With PBEsol+DMFT, we obtain for SmCoGe (P4/nmm, #129) a coefficient of the T-linear term in the electronic heat capacity of 10.068 mJ/(mol K²).
With r²SCAN+rVV10, we obtain for Rb<sub>2</sub>U<sub>2</sub>ZrS<sub>6</sub> (C2/m, #12) a ΔE<sub>hull</sub> of 23 meV per atom, a cohesive energy of 5.26 eV/atom, a density of states at the Fermi level of 0.13 per eV per atom, a γ<sub>band</sub> of 3.2 mJ/(mol K²), a volumetric mass density of 4.88 g/cc and a SOC-corrected formation energy of -1.784 eV/atom.
Calculations on SiNOH glass (atomic ratio Si:N:O:H = 53:26:8:13, ρ = 2.185 g/cm³) with r²SCAN+rVV10 (remark: a learned potential made the glass) yield a vibrational entropy at 300 K of 1.64 k_B per atom and a zero-point energy of 108 meV per atom.
With r2SCAN meta-GGA, we obtain for Hf<sub>6</sub>Co<sub>23</sub> (Fm-3m, #225) a ΔE<sub>hull</sub> of 0.0 meV per atom, a cohesive energy of 5.28 eV/atom, a density of states at the Fermi level of 0.69 per eV per atom, a γ<sub>band</sub> of 47.0 mJ/(mol K²), a volumetric mass density of 10.84 g/cc and a SOC-corrected formation energy of -0.213 eV/atom.
With r2SCAN meta-GGA, we obtain for Fe<sub>5</sub>Sb<sub>2</sub> (Ibam, #72) a ΔE<sub>hull</sub> of 86 meV per atom, a cohesive energy of 3.97 eV/atom, a density of states at the Fermi level of 0.49 per eV per atom, a γ<sub>band</sub> of 8.12 mJ/(mol K²), a volumetric mass density of 8.35 g/cc and a SOC-corrected formation energy of 0.089 eV/atom.
Calculations on Ti<sub>4</sub>Nb<sub>3</sub>Pt<sub>2</sub> (P-3m1, #164) with r2SCAN meta-GGA yield a ΔE<sub>hull</sub> of 49 meV per atom, a cohesive energy of 6.02 eV/atom, a density of states at the Fermi level of 0.54 per eV per atom, a γ<sub>band</sub> of 11.52 mJ/(mol K²), a volumetric mass density of 9.81 g/cc and a SOC-corrected formation energy of -0.537 eV/atom.
Calculations on a (100)-oriented ScNi<sub>2</sub>P<sub>2</sub> surface (I4/mmm, #139) (3.7 Å film) with PBEsol+DMFT yield a coefficient of the T-linear term in the electronic heat capacity of 6.870 mJ/(mol K²).
Calculations on MgVRh<sub>4</sub>Ga<sub>2</sub> (P4/mmm, #123) with PBEsol+DMFT yield a coefficient of the T-linear term in the electronic heat capacity of 25.312 mJ/(mol K²).
With r2SCAN meta-GGA, we obtain for FePd<sub>3</sub>Au (C2/c, #15) a ΔE<sub>hull</sub> of 31 meV per atom, a cohesive energy of 4.20 eV/atom, a density of states at the Fermi level of 0.58 per eV per atom, a γ<sub>band</sub> of 6.80 mJ/(mol K²), a volumetric mass density of 12.65 g/cc and a SOC-corrected formation energy of -0.127 eV/atom.
With r2SCAN meta-GGA, we obtain for MgHfIrAl (F-43m, #216) a C<sub>v</sub>(50 K) of 23.6 J/(mol K), a C<sub>v</sub>(100 K) of 54.0 J/(mol K), a C<sub>v</sub>(200 K) of 81.6 J/(mol K), a C<sub>v</sub>(298 K) of 90.8 J/(mol K), a C<sub>v</sub>(600 K) of 97.2 J/(mol K) and a C<sub>v</sub>(1000 K) of 98.8 J/(mol K).
Calculations on KScTeSe (R3m) with r²SCAN+rVV10 yield a C<sub>v</sub>(50 K) of 38.0 J/(mol K), a C<sub>v</sub>(100 K) of 72.8 J/(mol K), a C<sub>v</sub>(200 K) of 91.6 J/(mol K), a C<sub>v</sub>(298 K) of 96.0 J/(mol K), a C<sub>v</sub>(600 K) of 98.8 J/(mol K) and a C<sub>v</sub>(1000 K) of 99.6 J/(mol K).
With r2SCAN meta-GGA, we obtain for barium cuprate (BaCuO2) (Cmcm, #63) a S<sub>vib</sub>(50 K) of 12.8 J/(mol K), a S<sub>vib</sub>(100 K) of 36.4 J/(mol K), a S<sub>vib</sub>(200 K) of 78.0 J/(mol K), a S<sub>vib</sub>(298 K) of 110.0 J/(mol K), a S<sub>vib</sub>(600 K) of 174.4 J/(mol K) and a S<sub>vib</sub>(1000 K) of 224.0 J/(mol K).
With r²SCAN+rVV10, we obtain for CuSbTe2 (Pnma) a C<sub>v</sub>(50 K) of 50.0 J/(mol K), a C<sub>v</sub>(100 K) of 79.6 J/(mol K), a C<sub>v</sub>(200 K) of 93.6 J/(mol K), a C<sub>v</sub>(298 K) of 96.8 J/(mol K), a C<sub>v</sub>(600 K) of 99.2 J/(mol K) and a C<sub>v</sub>(1000 K) of 99.6 J/(mol K).
Calculations on ScMn<sub>6</sub>In<sub>6</sub> (Immm, #71) with r2SCAN meta-GGA yield a ΔE<sub>hull</sub> of 21 meV per atom, a cohesive energy of 3.03 eV/atom, a density of states at the Fermi level of 0.52 per eV per atom, a γ<sub>band</sub> of 16.0 mJ/(mol K²) and a volumetric mass density of 6.99 g/cc.
In the lab, MoB (tetragonal, I41/amd) shows a standard entropy of 25.3 J/(mol K) (298 K). With r2SCAN meta-GGA, we obtain for orthorhombic molybdenum monoboride (MoB) a S<sub>vib</sub>(50 K) of 0.8 J/(mol K), a S<sub>vib</sub>(100 K) of 6.2 J/(mol K), a S<sub>vib</sub>(200 K) of 20.4 J/(mol K), a S<sub>vib</sub>(298 K) of 33.4 J/(mol K), a S<sub>vib</sub>(600 K) of 62.6 J/(mol K) and a S<sub>vib</sub>(1000 K) of 86.8 J/(mol K).
With r²SCAN+rVV10, we obtain for BiTaF8 (P21/m) a S<sub>vib</sub>(50 K) of 40 J/(mol K), a S<sub>vib</sub>(100 K) of 101 J/(mol K), a S<sub>vib</sub>(200 K) of 206 J/(mol K), a S<sub>vib</sub>(298 K) of 284 J/(mol K), a S<sub>vib</sub>(600 K) of 442 J/(mol K) and a S<sub>vib</sub>(1000 K) of 565 J/(mol K).
Calculations on Hf4Ni3Al16 (P4/mmm) with r2SCAN meta-GGA yield a ΔE<sub>hull</sub> of 101 meV per atom, a cohesive energy of 4.62 eV/atom, a density of states at the Fermi level of 0.39 per eV per atom, a γ<sub>band</sub> of 20.9 mJ/(mol K²), a volumetric mass density of 5.96 g/cc and a SOC-corrected formation energy of -0.407 eV/atom.
Calculations on CaY<sub>6</sub>S<sub>8</sub> (Fm-3m, #225) with r2SCAN meta-GGA yield a ΔE<sub>hull</sub> of 11 meV per atom, a cohesive energy of 5.72 eV/atom, a density of states at the Fermi level of 0.27 per eV per atom, a γ<sub>band</sub> of 9.4 mJ/(mol K²) and a volumetric mass density of 4.09 g/cc.
Calculations on terbium metaborate (TbB3O6) (Pbcn, #60) with r²SCAN, quasi-harmonic to first order, at constant pressure, with the electrons' part, if any yield a C<sub>P</sub> (r²SCAN, T = 300 K) of 141 J/(mol K).
Calculations on SrPS4 (P-1) with r²SCAN+rVV10 yield a C<sub>v</sub>(50 K) of 39.6 J/(mol K), a C<sub>v</sub>(100 K) of 76.8 J/(mol K), a C<sub>v</sub>(200 K) of 113.4 J/(mol K), a C<sub>v</sub>(298 K) of 129.0 J/(mol K), a C<sub>v</sub>(600 K) of 143.4 J/(mol K) and a C<sub>v</sub>(1000 K) of 147.6 J/(mol K).
Calculations on TiCoPtAl (F222, #22) with PBEsol+DMFT yield a coefficient of the T-linear term in the electronic heat capacity of 5.368 mJ/(mol K²).
Calculations on NiPt<sub>5</sub>Al<sub>2</sub> (Pbam, #55) with r2SCAN meta-GGA yield a ΔE<sub>hull</sub> of 9 meV per atom, a cohesive energy of 5.74 eV/atom, a density of states at the Fermi level of 0.45 per eV per atom, a γ<sub>band</sub> of 8.48 mJ/(mol K²), a volumetric mass density of 15.93 g/cc and a SOC-corrected formation energy of -0.690 eV/atom.
Calculations on CaRuGa<sub>5</sub> (P4/mmm, #123) with r2SCAN meta-GGA yield a ΔE<sub>hull</sub> of 124 meV per atom, a cohesive energy of 3.59 eV/atom, a density of states at the Fermi level of 0.42 per eV per atom, a γ<sub>band</sub> of 6.93 mJ/(mol K²) and a volumetric mass density of 6.38 g/cc.
Calculations on inverse weberite ZnFeF<sub>5</sub>·2H<sub>2</sub>O with r²SCAN+U yield a C<sub>v</sub>(50 K) of 40 J/(mol K), a C<sub>v</sub>(100 K) of 103 J/(mol K), a C<sub>v</sub>(200 K) of 183 J/(mol K), a C<sub>v</sub>(298 K) of 221 J/(mol K), a C<sub>v</sub>(600 K) of 264 J/(mol K) and a C<sub>v</sub>(1000 K) of 283 J/(mol K).
With r2SCAN meta-GGA, we obtain for Ti3Si (I4/mmm) a ΔE<sub>hull</sub> of 100 meV per atom, a cohesive energy of 5.12 eV/atom, a density of states at the Fermi level of 0.72 per eV per atom, a γ<sub>band</sub> of 6.80 mJ/(mol K²) and a volumetric mass density of 4.56 g/cc.
With r²SCAN+rVV10, we obtain for GeTeSe glass (atomic ratio Ge:Te:Se = 5:76:19) (remark: a learned potential made the glass) a vibrational entropy at 300 K of 6.01 k_B per atom and a zero-point energy of 18.1 meV per atom.
Calculations on C16H20CaO12P2 (P-1) with r²SCAN+rVV10 yield a S<sub>vib</sub>(50 K) of 56 J/(mol K), a S<sub>vib</sub>(100 K) of 163 J/(mol K), a S<sub>vib</sub>(200 K) of 357 J/(mol K), a S<sub>vib</sub>(298 K) of 536 J/(mol K), a S<sub>vib</sub>(600 K) of 1005 J/(mol K) and a S<sub>vib</sub>(1000 K) of 1474 J/(mol K).
With r²SCAN+rVV10, we obtain for hexagonal antiperovskite Ba<sub>3</sub>SbN a S<sub>vib</sub>(50 K) of 47.0 J/(mol K), a S<sub>vib</sub>(100 K) of 103.5 J/(mol K), a S<sub>vib</sub>(200 K) of 176.5 J/(mol K), a S<sub>vib</sub>(298 K) of 223.0 J/(mol K), a S<sub>vib</sub>(600 K) of 308.0 J/(mol K) and a S<sub>vib</sub>(1000 K) of 371.5 J/(mol K).
Calculations on Co4Ni3Cu (P2/m) with PBEsol+DMFT yield a coefficient of the T-linear term in the electronic heat capacity of 142.24 mJ/(mol K²).
With PBEsol+DMFT, we obtain for WV<sub>2</sub>S<sub>2</sub>Se<sub>4</sub> (P3m1, #156) (+4.5% shear strain between [11-20] and [1-100]) a coefficient of the T-linear term in the electronic heat capacity of 27.657 mJ/(mol K²).
Calculations on Li<sub>2</sub>CuAs (P6<sub>3</sub>/mmc, #194) with r2SCAN meta-GGA yield a ΔE<sub>hull</sub> of 0.0 meV per atom, a cohesive energy of 3.07 eV/atom, a density of states at the Fermi level of 0.08 per eV per atom, a γ<sub>band</sub> of 0.80 mJ/(mol K²) and a volumetric mass density of 4.27 g/cc.
Calculations on Ca4MgRh (C2/c) with r2SCAN meta-GGA yield a ΔE<sub>hull</sub> of 29 meV per atom, a cohesive energy of 2.79 eV/atom, a density of states at the Fermi level of 0.64 per eV per atom, a γ<sub>band</sub> of 9.12 mJ/(mol K²) and a volumetric mass density of 2.53 g/cc.